DFT results

Crystal, Symmetry, Theory, Result
USbS, P4/nmm, HSE06, density of states N(E) averaged over approximately EF ± 0.2 eV 0.136 states/eV per atom; degree of spin polarisation around EF 77.99 %; maximum atom-resolved spin moment 2.637 Bohr magnetons
GdMnTeO6, C2/c, HSE06, computed band gap Eg 2.85 eV
Ti2FePtCo2Al2, P-4m2, GGA-PBEsol, volume 12.7 Å^3/atom
Ta4OsBeSi2, I4/mcm, GGA-PBEsol, volume 14.7 Å^3/atom